Task: estimate the r2SCAN result for praseodymium scandate (PrScO$_{3}$) [Pnma, no. 62].
Answer: vibrational entropy (50 K) 6.5 J/(mol K), vibrational entropy (100 K) 24.5 J/(mol K), vibrational entropy (200 K) 66.5 J/(mol K), vibrational entropy (298 K) 102.5 J/(mol K), vibrational entropy (600 K) 179.5 J/(mol K) and vibrational entropy (1000 K) 241.0 J/(mol K)

When MgF2 (sellaite, P42/mnm) is measured, the standard entropy is 57.24 J/(mol K) (298 K).
Task: estimate the r2SCAN result for magnesium fluoride (MgF$_{2}$) [I4$_{1}$/amd, no. 141].
Answer: vibrational entropy (50 K) 2.4 J/(mol K), vibrational entropy (100 K) 12.0 J/(mol K), vibrational entropy (200 K) 36.3 J/(mol K), vibrational entropy (298 K) 58.2 J/(mol K), vibrational entropy (600 K) 104.7 J/(mol K) and vibrational entropy (1000 K) 141.3 J/(mol K)

Task: estimate the r2SCAN+rVV10 result for CuRbS$_{2}$TeZr [Cmcm, no. 63].
Answer: energy above hull 40 meV/atom, cohesive energy 4.55 eV/atom, states at Fermi level 0.05 per eV per atom, unenhanced Sommerfeld coefficient 0.72 mJ/(mol K²), density 4.55 g/cm³ and formation energy with spin-orbit coupling -1.278 eV/atom

Q: What does PBEsol+DMFT give for Ni2Ru [P2/m]?
A: The electronic heat capacity coefficient γ is 14.424 mJ/(mol K²).

Q: What does r2SCAN give for Ca$_{2}$InMg [Cmcm, no. 63]?
A: The energy above hull is 1 meV/atom, the cohesive energy is 2.45 eV/atom, the states at Fermi level is 0.55 per eV per atom, the unenhanced Sommerfeld coefficient is 5.16 mJ/(mol K²) and the density is 3.03 g/cm³.

Q: What does r2SCAN give for AgAl$_{3}$Zn$_{3}$ [P6$_{3}$/m, no. 176]?
A: The energy above hull is 77 meV/atom, the cohesive energy is 2.53 eV/atom, the states at Fermi level is 0.37 per eV per atom, the unenhanced Sommerfeld coefficient is 6.16 mJ/(mol K²) and the density is 5.86 g/cm³.

Task: estimate the r2SCAN result for Mg$_{2}$N$_{2}$Zn [I4/mmm, no. 139].
Answer: isochoric heat capacity (50 K) 11.0 J/(mol K), isochoric heat capacity (100 K) 36.5 J/(mol K), isochoric heat capacity (200 K) 77.0 J/(mol K), isochoric heat capacity (298 K) 96.5 J/(mol K), isochoric heat capacity (600 K) 116.0 J/(mol K) and isochoric heat capacity (1000 K) 121.5 J/(mol K)

Task: estimate the r2SCAN result for AlIr$_{2}$Mg [P4/mmm, no. 123].
Answer: energy above hull 2 meV/atom, cohesive energy 5.66 eV/atom, states at Fermi level 0.23 per eV per atom, unenhanced Sommerfeld coefficient 2.16 mJ/(mol K²), density 12.91 g/cm³ and formation energy with spin-orbit coupling -0.739 eV/atom

Task: estimate the r2SCAN result for BaCoIn$_{6}$ [P4/mmm, no. 123].
Answer: energy above hull 63 meV/atom, cohesive energy 2.91 eV/atom, states at Fermi level 0.27 per eV per atom, unenhanced Sommerfeld coefficient 5.12 mJ/(mol K²) and density 6.99 g/cm³

Task: estimate the PET-MAD, harmonic, on a structure that the potential relaxed and DFT didn't result for CaGaSb$_{2}$ [Pmc2$_{1}$, no. 26].
Answer: ratio of the lowest phonon gap's upper edge to its lower (1 if there is no gap) by a learned potential 1, zero-point energy by a learned potential 24.1 meV per atom and vibrational entropy at 298 K by a learned potential 160.4 J/(mol K)

Q: What does r2SCAN give for Ag$_{7}$F$_{12}$Rh [R$\bar{3}$, no. 148]?
A: The energy above hull is 70 meV/atom, the cohesive energy is 3.10 eV/atom, the states at Fermi level is 0.41 per eV per atom, the unenhanced Sommerfeld coefficient is 19.2 mJ/(mol K²) and the density is 6.06 g/cm³.

Q: What does PET-MAD, harmonic, on a structure that the potential relaxed and DFT didn't give for Ca$_{2}$O$_{5}$Pd$_{2}$ [P2$_{1}$/c, no. 14]?
A: The ratio of the lowest phonon gap's upper edge to its lower (1 if there is no gap) by a learned potential is 1.03, the zero-point energy by a learned potential is 62.8 meV per atom and the vibrational entropy at 298 K by a learned potential is 172.8 J/(mol K).